First-principles data

| Crystal | Symmetry | System | Method | Defect formation energy [eV] |
|---|---|---|---|---|
| Ba2LaSbO6 | C2/m | neutral O vacancy, site 8j at 0.03 0.27 0.3, O-rich | DFT (r2SCAN) | 4.67 |
| Bi3TaO7 | C2221 | neutral O vacancy, O-rich | DFT (r2SCAN) | 3.49 |
| sulvanite Cu3NbTe4 | P-43m, #215 | neutral tellurium vacancy defect (VTe), Te-rich chemical potentials | r²SCAN+rVV10 | 3.99 |
| NaBiTe2 | R-3m | neutral Te vacancy, Te-rich | DFT (r2SCAN) | 2.10 |